At the r²SCAN level, Zr4Ni3Rh (space group Pmm2, orthorhombic) shows an energy above hull (E_hull) of 11 meV per atom, a cohesive energy Ec of 5.82 eV atom⁻¹, a total DOS at the Fermi energy of 0.68 per eV per atom, a bare Sommerfeld coefficient of 12.80 mJ/(mol K²) and a crystallographic density Dx of 7.87 g cm⁻³.
At the r²SCAN level, Fe2IrCu (space group Cmmm) shows an energy above hull (E_hull) of 89 meV per atom, a cohesive energy Ec of 5.13 eV atom⁻¹, a total DOS at the Fermi energy of 0.51 per eV per atom, a bare Sommerfeld coefficient of 4.80 mJ/(mol K²), a crystallographic density Dx of 11.95 g cm⁻³ and a formation energy E_f calculated with spin–orbit coupling (SOC) of -0.042 eV atom⁻¹.
At the r²SCAN level, La3Y2Sc (space group Cmmm, orthorhombic) shows an energy above hull (E_hull) of 78 meV per atom, a cohesive energy Ec of 3.93 eV atom⁻¹, a total DOS at the Fermi energy of 1.30 per eV per atom, a bare Sommerfeld coefficient of 18.36 mJ/(mol K²) and a crystallographic density Dx of 5.17 g cm⁻³.
At the r²SCAN level, Zr2V4Co3C3 (space group C2/c, monoclinic) shows an energy above hull (E_hull) of 28 meV per atom, a cohesive energy Ec of 6.09 eV atom⁻¹, a total DOS at the Fermi energy of 0.42 per eV per atom, a bare Sommerfeld coefficient of 11.9 mJ/(mol K²) and a crystallographic density Dx of 6.90 g cm⁻³.
According to r²SCAN, LaNiAgSn2 (space group P4/nmm, tetragonal) has an energy above hull (E_hull) of 0.0 meV per atom, a cohesive energy Ec of 4.17 eV atom⁻¹, a total DOS at the Fermi energy of 0.38 per eV per atom, a bare Sommerfeld coefficient of 4.50 mJ/(mol K²), a crystallographic density Dx of 8.15 g cm⁻³ and a formation energy E_f calculated with spin–orbit coupling (SOC) of -0.577 eV atom⁻¹.
According to r²SCAN, SrScZn2Ga2 (space group P-3m1) has an energy above hull (E_hull) of 0.0 meV per atom, a cohesive energy Ec of 2.95 eV atom⁻¹, a total DOS at the Fermi energy of 0.38 per eV per atom, a bare Sommerfeld coefficient of 5.34 mJ/(mol K²) and a crystallographic density Dx of 5.34 g cm⁻³.
At the r²SCAN level, ScZrRuZn (space group P4mm, tetragonal) shows an energy above hull (E_hull) of 33 meV per atom, a cohesive energy Ec of 4.90 eV atom⁻¹, a total DOS at the Fermi energy of 0.66 per eV per atom, a bare Sommerfeld coefficient of 6.20 mJ/(mol K²) and a crystallographic density Dx of 7.08 g cm⁻³.
At the r²SCAN level, Sc3N2 (space group P-3m1) shows an energy above hull (E_hull) of 13 meV per atom, a cohesive energy Ec of 6.08 eV atom⁻¹, a total DOS at the Fermi energy of 0.32 per eV per atom, a bare Sommerfeld coefficient of 3.80 mJ/(mol K²) and a crystallographic density Dx of 3.82 g cm⁻³.
At the r²SCAN level, La6Rh2C (space group P21/c, monoclinic) shows an energy above hull (E_hull) of 39 meV per atom, a cohesive energy Ec of 5.13 eV atom⁻¹, a total DOS at the Fermi energy of 1.04 per eV per atom, a bare Sommerfeld coefficient of 21.96 mJ/(mol K²) and a crystallographic density Dx of 6.86 g cm⁻³.
At the r2SCAN+U level, PuCm6O12 (space group R-3, rhombohedral) shows an energy above hull (E_hull) of 0.0 meV per atom, a total DOS at the Fermi energy of 0.39 per eV per atom, a bare Sommerfeld coefficient of 1.11 ×10⁻⁴ k_B/K per atom, a crystallographic density Dx of 11.05 g cm⁻³ and a net magnetic moment of 44 μB per formula unit.
According to r²SCAN, Sr2RhPd3In4 (space group P-4m2, tetragonal) has an energy above hull (E_hull) of 31 meV per atom, a cohesive energy Ec of 3.74 eV atom⁻¹, a total DOS at the Fermi energy of 0.50 per eV per atom, a bare Sommerfeld coefficient of 11.7 mJ/(mol K²) and a crystallographic density Dx of 7.59 g cm⁻³.
According to r²SCAN, Cr2Pd9Sn (space group P4/mmm, tetragonal) has an energy above hull (E_hull) of 11 meV per atom, a cohesive energy Ec of 4.19 eV atom⁻¹, a total DOS at the Fermi energy of 0.92 per eV per atom, a bare Sommerfeld coefficient of 25.9 mJ/(mol K²), a crystallographic density Dx of 10.77 g cm⁻³ and a formation energy E_f calculated with spin–orbit coupling (SOC) of -0.261 eV atom⁻¹.